First-principles data

| compound | space group | method | result |
|---|---|---|---|
| SbSe4Tl5 | C2/m, No. 12 | r2SCAN+rVV10 shifted to the HSE06 gap | refractive index nearly perpendicular to (100) at a wavelength of 589 nm 4.19; b-axis refractive index at 589 nm 5.43; refractive index (589 nm, 4° from c) 5.37 |
| BiO8Pa2Tl | I-4, No. 82 | r2SCAN shifted to the HSE06 gap | ordinary refractive index at 589 nm 2.50; n_c(589 nm) 2.45 |